Computed values

formula, symmetry, functional, remark, result
TiRhCu2, I4/mmm, LDA, -, volume of the conventional unit cell 99.56 Å³; number of atoms in the cell 8
Ce₂Rh₃Si₅, Ibam, r2SCAN, -, volume of the conventional unit cell (Z = 4) 676.4 Å³
Cu₂ZnSnO₄, P3̄m1, PBE, -, volume of the conventional unit cell (8 atoms) 109.8 Å³
Nb₃N₂, P3̄1m, r2SCAN, -, volume of the conventional unit cell 987.2 Å³; number of atoms in the cell 80
NbMo₃S₄Se₂Te₂, P3m1, rVV10, -, volume of the conventional unit cell (Z = 1) 256.1 Å³; volume per atom 21.34 Å³
ScTaC₂, R3̄m, r2SCAN, -, "volume of the conventional unit cell (hexagonal axes, Z = 3) 140.4 Å³"
silver tetrathioarsenate, I4̄2m, PBEsol, -, volume of the conventional unit cell (Z = 2) 349.8 Å³; volume per atom 21.86 Å³
In₃P₂As, Imm2, LDA, -, volume of the conventional unit cell (Z = 2) 305.6 Å³
Sc₂Ir, I4/mmm, PBEsol, -, volume of the conventional unit cell (6 atoms) 117.2 Å³
CaZrNb₂O₈, I4̄m2, PBEsol, -, volume of the conventional unit cell 328.8 Å³; number of formula units Z 2
Rh₃In₂S₂ shandite, -, r2SCAN, -, volume of the conventional unit cell (hexagonal axes) 374.9 Å³; number of formula units Z 3
LuCuTeSe, P3m1, r2SCAN, -, volume of the conventional unit cell 100.4 Å³; number of atoms in the cell 4; volume per atom 25.11 Å³
MoCo3, Pm-3m, PET-OMat-S (machine-learned potential), -, volume of the conventional unit cell 45.93 Å³; number of atoms in the cell 4
HfNbRh₆, P6̄m2, r2SCAN, -, volume of the conventional unit cell (8 atoms) 118.1 Å³; volume per atom 14.76 Å³
face-centered cubic elemental rubidium, -, r2SCAN, -, volume of the conventional unit cell (4 atoms) 381.2 Å³
Zr2GeSiSe2, P-4m2, r2SCAN, -, volume of the conventional unit cell 113.6 Å³; number of formula units Z 1; volume per atom 18.93 Å³
barium aluminum niobate, Fm3̄m, r2SCAN, -, volume of the conventional unit cell 507.2 Å³; number of formula units Z 4
aurous iodide, P4₂/ncm, optB88-vdW, -, volume of the conventional unit cell (8 atoms) 264.6 Å³
Al₇As₂Sb₅, R3m, HSE06, -, "volume of the conventional unit cell (hexagonal axes, Z = 3) 1154 Å³; volume per atom 27.47 Å³"
3R-copper indium oxide, -, PBE, -, volume of the conventional unit cell (hexagonal axes) 171.3 Å³; number of atoms in the cell 12; volume per atom 14.28 Å³
FePdSb₂, P3̄m1, r²SCAN+rVV10, -, volume of the conventional unit cell (Z = 1) 78.80 Å³; volume per atom 19.70 Å³
LaCu, Pm3̄m, PBEsol, -, volume of the conventional unit cell (Z = 1) 46.26 Å³
Ag₆PbO₅, I4mm, r2SCAN, doubtful: it relaxed to a cell whose proportions differ from the given one's by over 8%, volume of the conventional unit cell 365.5 Å³; number of formula units Z 2; volume per atom 15.23 Å³
Zn2Ge2P2SbAs, P1, HSE06, -, volume of the conventional unit cell 181.5 Å³; number of atoms in the cell 8; volume per atom 22.69 Å³